C₂₄H₁₆CoN₁₀Se₂ (P1̄, #2) by r²SCAN+rVV10 => E_VBM − E_VBM(opposite spin) 0.32 eV, energy of the other spin channel's band edge above the conduction band minimum 0.45 eV
Mg₃Nb₆O₁₁(101̄0) on a FeSi₂(110) substrate by r²SCAN+rVV10 => ideal work of separation 2.17 J/m^2, d_min (film–substrate) 1.74 Å, interface dipole (ID) -1.21 eV
MgSO4 (Pnma) by r2SCAN => Mg rms displacement from equilibrium along a, ⟨u_a²⟩^(1/2), at 298 K 0.087 Å, rms displacement of Mg along the b axis at 298 K 0.087 Å, Mg c-axis RMS displacement at 298 K 0.089 Å, S rms displacement from equilibrium along a, ⟨u_a²⟩^(1/2), at 298 K 0.072 Å, rms displacement of S along the b axis at 298 K 0.076 Å, S c-axis RMS displacement at 298 K 0.081 Å
SnS(100) on a Ca₄As₂O(101) substrate by r²SCAN+rVV10 => ideal work of separation 0.808 J/m^2, d_min (film–substrate) 2.72 Å, interface dipole (ID) 1.26 eV
Na4NbB3N6 (Im-3m) by r2SCAN => density 3.06 g cm⁻³, atomisation energy per atom 4.99 eV per atom
La₂YRhO₆ (P2₁/c, #14), Oᵢ defect, Δμ at the growth limit of lowest defect ΔHf by r²SCAN with HSE06 band edges (remark: further charges may be stable) => formation energy in the 0 charge state with the Fermi level at the valence band maximum 1.99 eV, formation energy in the -1 charge state with the Fermi level at the valence band maximum 3.53 eV, formation energy in the -2 charge state with the Fermi level at the valence band maximum 4.93 eV
RbYS2 (R3m) by HSE06+BSE => EB of the lowest-lying direct exciton 0.640 eV, lowest optically allowed excitonic transition energy 3.464 eV, refractive index at 589 nm including excitonic effects 2.400
Ba₆Lu₂W₃O₁₈ (R3̄m, #166), T/K = 600 by r2SCAN => frequency at 50% cumulative lattice thermal conductivity 54 1/cm, frequency at 90% cumulative lattice thermal conductivity 296 1/cm